Compound, Space group, Method, Result
serpentine Ni₃Ge₂O₅(OH)₄, P31m, r2SCAN+U+rVV10, E_hull 11 meV/atom; density 4.25 g/cm³
Tl₂U₂Se₅ (thallium uranium selenide), Cmce, r2SCAN+rVV10, E_hull 9 meV/atom; cohesive energy 4.54 eV atom⁻¹; density 8.51 g/cm³